Computed values

Task: estimate the r2SCAN+rVV10 result for P21/m Pt6Si5(001) on P-421m AgYTe2(100).
Answer: shortest distance across 2.62 Å and interface dipole -0.345 eV

Q: What does r2SCAN+rVV10 give for P21/m TaSe3(001) on R3m MoS2(0001)?
A: The shortest distance across is 3.13 Å and the interface dipole is 0.19 eV.

Q: What does r2SCAN+rVV10 give for a Nb(110) (Im-3m)/GeO2(100) (P42/mnm) stack?
A: The shortest distance across is 1.98 Å and the interface dipole is -0.90 eV.

Task: estimate the r2SCAN+rVV10 result for a NbIr(101) (P4/mmm)/Ta3N5(110) (Cmcm) stack.
Answer: shortest distance across 2.06 Å and interface dipole 0.15 eV